{"formula": "chalcopyrite cadmium germanium phosphide", "xc": "ensemble Monte Carlo (on r2SCAN's valleys corrected by HSE06)", "drop in electron drift velocity from its peak to its value at twice the peak field [%]": 31, "maximum electron drift velocity [10⁷ cm/s]": 1.67, "E-field to attain 90% of max. electron velocity [kV/cm]": 5.8, "Monte Carlo electron mobility along the field [cm²/Vs]": 3900, "field Ep at the maximum of the electron velocity-field characteristic [kV/cm]": 8.2, "ensemble-averaged electron energy at a field strength of 100 kV/cm [eV]": 0.404}